First-principles data

AlReO4 (P2/c) by DFT-r2SCAN => magnetic moment 0.00 μB per formula unit
MnGaSi (P4/nmm) by DFT-r2SCAN => magnetic moment 2.2 μB per formula unit
ThPt₂Ge₂ (P4/nmm) by DFT-r2SCAN => magnetic moment 0.00 μB per formula unit
HgSiN2 (Pna21) by DFT-r2SCAN => magnetic moment 0.00 μB per formula unit
La₂Ir₃Ge₅ (Ibam) by DFT-r2SCAN => magnetic moment 0.00 μB per formula unit
Be2(BO3)F·H2O (P1) by DFT-r2SCAN => magnetic moment 0.00 μB per formula unit
Sc₃O₄F (C2/m) by DFT-r2SCAN => magnetic moment 0.00 μB per formula unit
Na₂MgSnSi₄O₁₂ (C2) by DFT-r2SCAN => magnetic moment 0.00 μB per formula unit
Mg₂Au (Pnma) by DFT-r2SCAN => magnetic moment 0.00 μB per formula unit
A15 Nb₃Ge (Pm-3n) by vdW-DF-cx => magnetic moment 0.00 μB per formula unit
Cu₂CdGeSeS₃ (Cm) by DFT-HSE06 => magnetic moment 0.00 μB per formula unit
KNaIn₂F₆ (Pc) by r2SCAN+rVV10 => magnetic moment 0.00 μB per formula unit